DFT results

Within r2SCAN+SOC, CrNi6Ga [P4/mmm] is found to have a spin-only magnetisation of 0.18 T.
lanthanum zirconate [Fd-3m] was studied in rev-vdW-DF2, where its C33 equals 270 GPa, its C44 equals 89.4 GPa and its C66 equals 89.4 GPa.
Within DD-RSH-CAM, Li replacing Mg in MgSn2O5 [Cmcm] (remark: further charges may be stable) is found to have a (+/−) CTL above the VBM of 2.57 eV and a (+/−) CTL below the CBM of 2.65 eV.
Within DFT-r2SCAN, HfNb3O6 [R-3] (at 300 K) is found to have a lattice contribution to the thermal conductivity along a within one grain of size 100 nm of 5.3 W/(m K), a single-grain lattice thermal conductivity κ_l (b axis, 100 nm grain) of 5.3 W/(m K) and a c-axis lattice thermal conductivity of a single 100 nm grain of 6.1 W/(m K).